Simulation summary

Calculations on PdPtF6 (No. 148) with r2SCAN0 yield a unit-cell volume (hexagonal axes, 24 atoms) of 313.9 Å³.
Calculations on In2Ga3P4Sb (No. 160) with r2SCAN+SOC yield a volume of the conventional unit cell (hexagonal axes) of 723.5 Å³ and a number of atoms in the cell of 30.
Calculations on Zr2HfRh3 (No. 71) with PBEsol yield a unit cell volume of 209.6 Å³ and a number of formula units Z of 2.
With MACE-MPA-0+D3(BJ) (machine-learned potential), we obtain for Te2Ta2S9 (No. 43) a unit cell volume (Z = 8) of 2404 Å³.
With RPBE, we obtain for LuS (lutetium monosulfide) (No. 216) a volume of the unit cell (8 atoms) of 216.1 Å³.
With r2SCAN, we obtain for SrLaO2Br (No. 63) a unit cell volume of 457.4 Å³ and a number of atoms in the cell of 20.
With MACE-MPA-0 (machine-learned potential), we obtain for BaAgSbSe3 (No. 11) a unit cell volume (12 atoms) of 352.4 Å³.
Calculations on VO2 (vanadium dioxide) (No. 14) with PET-OMat-S (machine-learned potential) yield a unit cell volume of 116.3 Å³ and a number of formula units Z of 4.
Calculations on Ti3Pd3GeSi2 (P-62m) with PBE yield a cell volume of 138.1 Å³ and a number of formula units Z of 1.
Calculations on NaLiMgSe2 (No. 119) with MACE-MPA-0+D3(BJ) (machine-learned potential) yield a volume of the unit cell (10 atoms) of 224.6 Å³ and a volume per atom of 22.46 Å³.
Calculations on NbP2 (C2/m) with r2SCAN+D3(BJ) yield a cell volume V of 189.9 Å³ and a number of atoms in the cell of 12.
Calculations on La3YO6 (Ia-3) with r2SCAN+rVV10 yield a conventional cell volume of 1390 Å³ and a number of formula units Z of 8.
Calculations on SrInAlF6 (No. 149) with PBEsol yield a unit-cell volume (9 atoms) of 157.8 Å³.
Calculations on Mg3Mn2HgSe6 (No. 156) with r2SCAN+rVV10 (remark: not the ground state) yield a unit cell volume (12 atoms) of 315.5 Å³ and a volume per atom of 26.30 Å³.
Calculations on ordered Hf0.5Ti0.5Nb4 (No. 65) with SOGGA yield a volume of the conventional unit cell of 351.2 Å³ and a number of atoms in the cell of 20.
With PET-OMat-S+D3(BJ) (machine-learned potential), we obtain for CaBe2As2 (No. 164) a cell volume (5 atoms) of 85.41 Å³ and a volume per atom of 17.08 Å³.
With PBE+U, we obtain for Fe6GeO8 (No. 9) a unit cell volume (60 atoms) of 1017 Å³ and a volume per atom of 16.95 Å³.
With r2SCAN, we obtain for Y2Si2O(P2O7)3 (No. 167) a cell volume V (hexagonal axes, 192 atoms) of 2801 Å³ and a volume per atom of 14.59 Å³.
With PBEsol, we obtain for BaCa3Sn2Bi2 (No. 69) a volume of the conventional unit cell of 974.9 Å³ and a number of formula units Z of 4.
Calculations on InAlPAs (No. 160) with PBEsol yield a unit cell volume (hexagonal axes) of 289.2 Å³, a number of formula units Z of 3 and a volume per atom of 24.10 Å³.
With r2SCAN, we obtain for NaOsTeO6 (P312) a unit-cell volume of 118.5 Å³, a number of formula units Z of 1 and a volume per atom of 13.17 Å³.
With PET-MAD-S 1.6 (machine-learned potential), we obtain for SrCdSbF (No. 129) a cell volume of 189.3 Å³ and a number of atoms in the cell of 8.
With r2SCAN+U, we obtain for BeCoO2 (P41212) a unit-cell volume (16 atoms) of 149.4 Å³.
With r2SCAN, we obtain for Ta4Pd3Pt (No. 42) a cell volume V (32 atoms) of 517.5 Å³ and a volume per atom of 16.17 Å³.